DFT results

Calculations on MnSbSe4 (C2/m) with r2SCAN+rVV10 yield a modulus of rigidity of 19.5 GPa, a modulus of elasticity in tension of 49.6 GPa, a lateral contraction ratio ν of 0.27, a mass density of 5.70 g cm⁻³, a bulk modulus (K) of 30.1 GPa and a universal anisotropy of 3.4.
With r²SCAN, we obtain for Sc4Ir2Al (R-3m) a modulus of rigidity of 36.5 GPa, a modulus of elasticity in tension of 99.4 GPa, a lateral contraction ratio ν of 0.36, a mass density of 7.30 g cm⁻³, a bulk modulus (K) of 119 GPa and a universal anisotropy of 0.49.
With r²SCAN, we obtain for Sc3CP (Cmcm) a modulus of rigidity of 76.8 GPa, a modulus of elasticity in tension of 188 GPa, a lateral contraction ratio ν of 0.23, a mass density of 3.55 g cm⁻³, a bulk modulus (K) of 112 GPa and a universal anisotropy of 0.32.
Calculations on Fe4AlGeSi3 (P4mm) with r²SCAN yield a modulus of rigidity of 145 GPa and a modulus of elasticity in tension of 357 GPa.
Calculations on Cd4Te3S (P-4m2) with r2SCAN+rVV10 yield a modulus of rigidity of 14 GPa and a modulus of elasticity in tension of 38 GPa.
Calculations on C54 TiGe2 (Fddd) with r²SCAN yield a modulus of rigidity of 92 GPa and a modulus of elasticity in tension of 221 GPa.
With r2SCAN+rVV10, we obtain for Cs4In4O7 (C2) a modulus of rigidity of 19 GPa and a modulus of elasticity in tension of 51 GPa.
With r²SCAN, we obtain for Mn2NbAl (Fm-3m) a modulus of rigidity of 63.6 GPa, a modulus of elasticity in tension of 158 GPa, a lateral contraction ratio ν of 0.24, a mass density of 6.34 g cm⁻³, a bulk modulus (K) of 103 GPa and a universal anisotropy of 0.96.
Calculations on La2Mg3Rh2 (C2/m) with r²SCAN yield a modulus of rigidity of 21.2 GPa, a modulus of elasticity in tension of 57.1 GPa, a lateral contraction ratio ν of 0.35, a mass density of 5.76 g cm⁻³, a bulk modulus (K) of 60.3 GPa and a universal anisotropy of 1.8.
Calculations on Mg9GaSn2 (P4/mmm) with r²SCAN yield a modulus of rigidity of 27.5 GPa, a modulus of elasticity in tension of 69.1 GPa, a lateral contraction ratio ν of 0.26, a mass density of 3.38 g cm⁻³, a bulk modulus (K) of 47.1 GPa and a universal anisotropy of 0.08.
Calculations on Cs2Sc2PaSe6 (C2/m) with r2SCAN+rVV10 yield a modulus of rigidity of 19.0 GPa, a modulus of elasticity in tension of 48.2 GPa, a lateral contraction ratio ν of 0.27, a mass density of 4.95 g cm⁻³, a bulk modulus (K) of 34.3 GPa and a universal anisotropy of 0.91.
Calculations on ScHfSi2 (Amm2) with r²SCAN yield a modulus of rigidity of 87 GPa and a modulus of elasticity in tension of 213 GPa.
Calculations on Sc2AsSe (R-3m) with r²SCAN yield a modulus of rigidity of 59 GPa and a modulus of elasticity in tension of 144 GPa.
Calculations on SbTeSe4 (P2/m) with r2SCAN+rVV10 yield a modulus of rigidity of 15 GPa and a modulus of elasticity in tension of 39 GPa.
Calculations on RaPb2 (P-3m1) with r²SCAN yield a modulus of rigidity of 16 GPa and a modulus of elasticity in tension of 41 GPa.
With r²SCAN, we obtain for V3Mn3C4 (C2/m) a modulus of rigidity of 128 GPa and a modulus of elasticity in tension of 302 GPa.
Calculations on K2B4O7 (P-1) with r²SCAN yield a modulus of rigidity of 25 GPa and a modulus of elasticity in tension of 63 GPa.
Calculations on Y2Rh6Si (Fm-3m) with r²SCAN yield a modulus of rigidity of 53.8 GPa, a modulus of elasticity in tension of 146 GPa, a lateral contraction ratio ν of 0.36, a mass density of 9.26 g cm⁻³, a bulk modulus (K) of 176 GPa and a universal anisotropy of 0.30.
Calculations on Sc6Ni7Zn16 (Fm-3m) with r²SCAN yield a modulus of rigidity of 49.6 GPa, a modulus of elasticity in tension of 131 GPa, a lateral contraction ratio ν of 0.32, a mass density of 6.80 g cm⁻³, a bulk modulus (K) of 118 GPa and a universal anisotropy of 1.8.
With r²SCAN, we obtain for K(H2SO4)(HSO4) (P21/c) a modulus of rigidity of 9.2 GPa, a modulus of elasticity in tension of 23.3 GPa, a lateral contraction ratio ν of 0.26, a mass density of 2.22 g cm⁻³, a bulk modulus (K) of 16.3 GPa and a universal anisotropy of 0.18.
With r²SCAN, we obtain for La4PdCu3 (Pmm2) a modulus of rigidity of 9.7 GPa, a modulus of elasticity in tension of 27.5 GPa, a lateral contraction ratio ν of 0.41, a mass density of 7.00 g cm⁻³, a bulk modulus (K) of 53.1 GPa and a universal anisotropy of 1.6.
With r2SCAN+rVV10, we obtain for C12H18N4O6U (P-1) a modulus of rigidity of 6.6 GPa, a modulus of elasticity in tension of 17.3 GPa, a lateral contraction ratio ν of 0.31, a mass density of 2.37 g cm⁻³, a bulk modulus (K) of 14.2 GPa and a universal anisotropy of 2.3.
Calculations on Fe10O13(OH)2Br2 (C2) with r2SCAN+U+rVV10 yield a modulus of rigidity of 22 GPa and a modulus of elasticity in tension of 57 GPa.
Calculations on Na2AgF6 (P21/c) with r²SCAN yield a modulus of rigidity of 12.4 GPa, a modulus of elasticity in tension of 30.8 GPa, a lateral contraction ratio ν of 0.25, a mass density of 3.51 g cm⁻³, a bulk modulus (K) of 19.9 GPa and a universal anisotropy of 0.54.